| Crystal | Symmetry | Functional | Distance to the convex hull [meV atom⁻¹] | Cohesive energy [eV/atom] | Electronic DOS g(E_F) [per eV per atom] | γ_band [mJ/(mol K²)] | Calculated density [g/cc] |
|---|---|---|---|---|---|---|---|
| hexagonal Ba2Eu3Si7 | P-62m | r²SCAN | 0.0 | 4.19 | 0.43 | 12.2 | 5.06 |